r²SCAN predicts that RbSr₂F₆ in Fmmm, No. 69 has an E_hull of 85 meV/atom, a cohesive energy per atom of 4.49 eV/atom, a density of states at the Fermi level of 0.25 per eV per atom, a bare Sommerfeld coefficient of 5.40 mJ/(mol K²) and a ρ of 3.86 g/cm³.